- LaYAg2Bi4 in P4mm: r2SCAN+rVV10 bulk modulus 64 GPa
- CdMgTe4Zn2 in I-42m, tetragonal: r2SCAN+rVV10 bulk modulus 46 GPa
- CoRb2Se2 in Ibam, orthorhombic: r2SCAN+rVV10 bulk modulus 25 GPa
- As2MgSn2 in Cmc21, orthorhombic: r2SCAN+rVV10 bulk modulus 38 GPa
- GaNbO4 in I41md, tetragonal: DFT (r2SCAN) bulk modulus 222 GPa
- Ir2Nb5Ta in P-4m2, tetragonal: SevenNet-l3i5 (machine-learned potential) bulk modulus 230 GPa
- Al2Ba2LaSb4 in C2/m, monoclinic: r2SCAN+rVV10 bulk modulus 39 GPa
- Ca4Ir2Mg3 in C2/m, monoclinic: DFT (r2SCAN) bulk modulus 36 GPa
- AlInN2 in Pmc21, orthorhombic: DFT (r2SCAN) bulk modulus 172 GPa
- Na6S2Se in I4/mmm, tetragonal: DFT-PBEsol bulk modulus 28 GPa
- AgSTeY in P21, monoclinic: r2SCAN+rVV10 bulk modulus 60 GPa
- As2O7Zn2 in C2/m, monoclinic: DFT (r2SCAN) bulk modulus 122 GPa
- CuSnZr6 in Pm-3, cubic: DFT (r2SCAN) bulk modulus 104 GPa
- GeRu2Zr in P4/mmm, tetragonal: DFT-PBEsol bulk modulus 223 GPa
- Hf2LiN3 in Cmcm, orthorhombic: DFT (r2SCAN) bulk modulus 132 GPa
- N2TiZr in R-3m, rhombohedral: DFT (r2SCAN) bulk modulus 270 GPa